First-principles data

Free holes in tetragonal Sr$_3$In$_2$O$_6$ [I4/mmm, tetragonal] was studied in HSE06 + SOC, where its thermopower at 600 K for a doping level of 1e+18 cm⁻³ equals 631 μV K⁻¹, its thermopower at 600 K for a doping level of 1e+19 cm⁻³ equals 433 μV K⁻¹, its thermopower at 600 K for a doping level of 1e+20 cm⁻³ equals 238 μV K⁻¹ and its thermopower at 600 K for a doping level of 1e+21 cm⁻³ equals 71 μV K⁻¹.